{"formula": "Ga11Si36BC36N12", "sg": "Cm", "xc": "r²SCAN", "volume of the conventional unit cell (Z = 2) [Å³]": 1997, "volume per atom [Å³]": 10.40}
{"formula": "PdNiGaAs", "sg": "Pmn21", "xc": "MACE-MPA-0 (machine-learned potential)", "unit cell volume (8 atoms) [Å³]": 122.3}
{"formula": "BiAlTe3", "sg": "P6_3mc", "xc": "r²SCAN+D4", "volume of the unit cell [Å³]": 346.6, "number of formula units Z": 2}
{"formula": "LiZnPTe4", "sg": "I-4", "xc": "PBEsol", "conventional cell volume [Å³]": 421.7, "number of formula units Z": 2}
{"formula": "SrGe2O5", "sg": "P4_3", "xc": "r²SCAN+U", "volume of the unit cell (Z = 4) [Å³]": 409.9}
{"formula": "Li2Ni6IrH9", "sg": "P-31m", "xc": "r²SCAN", "unit-cell volume (18 atoms) [Å³]": 119.3}
{"formula": "PmDyV2O8", "sg": "I-4m2", "xc": "r²SCAN", "cell volume V [Å³]": 330.2, "number of formula units Z": 2}
{"formula": "ZrCrAs", "sg": "Pnma", "xc": "HSE06", "unit cell volume [Å³]": 204.5, "number of atoms in the cell": 12, "volume per atom [Å³]": 17.04}
{"formula": "V5Zn2Al", "sg": "I4/mmm", "xc": "PET-MAD-S 1.6 (machine-learned potential)", "unit-cell volume [Å³]": 216.4, "number of formula units Z": 2}
{"formula": "Ba2MgO3", "sg": "Immm", "xc": "LDA", "volume of the unit cell (Z = 2) [Å³]": 196.6}
{"formula": "Mn3Si", "sg": "Pmmn", "xc": "PET-OMat-S (machine-learned potential)", "conventional cell volume [Å³]": 90.31, "number of formula units Z": 2}
{"formula": "BaIn2AgZn", "sg": "I4mm", "xc": "optPBE-vdW", "unit-cell volume (Z = 2) [Å³]": 271.8}
{"formula": "Cs2CoO3", "sg": "C2/m", "xc": "r²SCAN", "volume of the unit cell [Å³]": 524.6, "number of atoms in the cell": 24, "volume per atom [Å³]": 21.86}
{"formula": "Ag2SnHfO4", "sg": "Cm", "xc": "vdW-DF-cx", "cell volume V [Å³]": 212.8, "number of formula units Z": 2}
{"formula": "AuIn", "sg": "Pnma", "xc": "r²SCAN", "unit-cell volume [Å³]": 170.1, "number of atoms in the cell": 8, "volume per atom [Å³]": 21.26}
{"formula": "ZnPS3", "sg": "I4_1", "xc": "r²SCAN", "cell volume V [Å³]": 1811, "number of formula units Z": 8}
{"formula": "LiCoGe", "sg": "P4/nmm", "xc": "r²SCAN", "unit cell volume (6 atoms) [Å³]": 87.66, "volume per atom [Å³]": 14.61}
{"formula": "Fe3Rh4Ge", "sg": "P4/mmm", "xc": "r²SCAN", "cell volume [Å³]": 106.6, "number of atoms in the cell": 8}
{"formula": "Mo3Al", "sg": "Immm", "xc": "LDA", "cell volume V (Z = 2) [Å³]": 118.9}
{"formula": "β′-MgAg", "xc": "MACE-MPA-0 (machine-learned potential)", "conventional cell volume (2 atoms) [Å³]": 36.99}
{"formula": "BaIrPbO6", "sg": "P312", "xc": "r²SCAN", "conventional cell volume (Z = 1) [Å³]": 149.6, "volume per atom [Å³]": 16.62}
{"formula": "MgHgSeS", "sg": "R3m", "xc": "r²SCAN+rVV10", "conventional cell volume (hexagonal axes) [Å³]": 307.9, "number of atoms in the cell": 12}
{"formula": "SnPbGe2", "sg": "Pmm2", "xc": "r²SCAN", "unit cell volume [Å³]": 121.2, "number of formula units Z": 1, "volume per atom [Å³]": 30.29}
{"formula": "LaFeNiSi2", "sg": "I-4m2", "xc": "HSE06", "unit cell volume [Å³]": 159.8, "number of formula units Z": 2}